{"formula": "NbN", "sg": "Fm-3m", "xc": "PW91", "unit cell volume [Å³]": 86.72, "number of atoms in the cell": 8}